Simulation summary

When K2Tl3PuO6 (C2/m) is calculated with r²SCAN+U, the cell volume is 455.3 Å³ and the number of formula units Z is 2. When beta′-AgZn is calculated with PBEsol, the cell volume (Z = 1) is 30.25 Å³. When rhombohedral silver tantalate (AgTaO₃) (R-3c) is calculated with LDA, the cell volume (hexagonal axes) is 350.0 Å³, the number of atoms in the cell is 30 and the volume per atom is 11.67 Å³. We ran PET-MAD-S 1.6+D3(BJ) (machine-learned potential) on Nb3O5 (P1) and found that its cell volume is 188.3 Å³ and its number of atoms in the cell is 16. We ran PBEsol on tetragonal Mg₄In₂SbAs (P4/mmm) and found that its cell volume is 175.2 Å³ and its number of atoms in the cell is 8. We ran M06-SX on cubic HfFe₂Ge (Fm-3m) and found that its cell volume (16 atoms) is 207.8 Å³ and its volume per atom is 12.99 Å³. When Ag2GeS2Te (Imm2) is calculated with SevenNet-l3i5 (machine-learned potential), the cell volume (Z = 2) is 315.6 Å³. When hexagonal Au₂Sb₃ (P6₃/mmc) is calculated with PET-OMat-S (machine-learned potential), the cell volume (Z = 2) is 256.4 Å³ and the volume per atom is 25.64 Å³.